Compound	Symmetry	Case	Method	Remark	Result
monoclinic PtAg3I2Br6	C2/m	-	r²SCAN+rVV10	-	states at Fermi level with spin-orbit coupling 0.58 per eV per atom
orthorhombic CoCr6Mn2	Immm	-	PBEsol+DMFT	-	largest lasting moment of a d shell in the paramagnet 0.829 μB; largest instantaneous moment of a d shell 1.991 μB; mass enhancement of the quasiparticles 1.665
zincospiroffite (Zn2Te3O8)	-	Sb at the Te position (Sb_Te), Wyckoff site 8f, x = 0.14, y = 0.2, z = 0.05, optimal growth conditions for forming this defect	r²SCAN with HSE06 band edges	-	formation energy with Fermi level in mid gap 0.66 eV
Fe5C2	C2/c	-	r2SCAN	-	log moment slope with log volume 0.82; hydrostatic bulk modulus 222 GPa
tetragonal Ga3Rh4V	P4/mmm	-	r2SCAN	-	nearest neighbours (Rh–Ga) 2.59 Å; nearest neighbours (V–Rh) 2.63 Å
tetragonal AlZn2NaTe4	I-42m	-	PET-OMat-S (machine-learned potential)	-	volume 32 Å³ per atom
tetragonal CoSrB	P4/nmm	-	r2SCAN	-	resistivity at 300 K (a) 15 μΩ cm; resistivity at 300 K (c) 36 μΩ cm
monoclinic Re3Gd2B6	C2/c	-	r2SCAN	-	plasma frequency 2.22 eV; rms Fermi velocity 2.51 ×10⁵ m/s; resistivity times mean free path 27.3 ×10⁻¹⁶ Ω m²; lowest plasma frequency 1.90 eV; highest plasma frequency 2.66 eV; resistivity times mean free path along best axis 20.3 ×10⁻¹⁶ Ω m²
orthorhombic In3Te	Pmmn	-	r²SCAN+rVV10	-	energy of formation -0.1 eV per atom
rhombohedral RhF3 (0001) with a triclinic In4Sn3O12 (001) overlayer	-	-	r²SCAN+rVV10	-	work of separation 1.98 J/m²; shortest distance across 1.93 Å; interface dipole -1.36 eV
monoclinic Rb4HCl2Br	P2/m	under uniaxial strain of +1% in the [100] direction, other dimensions fixed	evGW@r²SCAN	-	calculated band gap 6.9 eV
In0.25Al0.125Ga0.625N/Ga0.3125Al0.6875N heterojunction grown on GaN(0001)	-	-	HSE06+SOC	this method failed a lab check: barrier for holes	hole barrier from the first layer into the second 0.617 eV
orthorhombic Al5Co	Pmma	-	r2SCAN	-	electrons per atom (filled shells, Co 3d) 8.1; band centre from the Fermi level (filled shells, Co 3d) -2.06 eV; electrons per atom (filled shells, Al 3p) 2.1; band centre from the Fermi level (filled shells, Al 3p) -4.12 eV
fcc Cu (110) with an orthorhombic Ir3Si4 (100) overlayer, lattice match 4	-	-	r²SCAN+rVV10	-	work of separation 3.39 J/m²; shortest distance across 2.24 Å; contact potential 0.0781 eV
α-trisodium phosphate	P-421c	-	r2SCAN	-	electron mass (in the ab plane) 0.52 m_e; electron mass (along c) 0.53 m_e
tetragonal Pt7Mo	I4/mmm	neutral Pt on the Mo site (Pt_Mo), supercell of 40 atoms	HSE06	-	density of states within about 0.4 eV of the Fermi level 0.810 states/eV per atom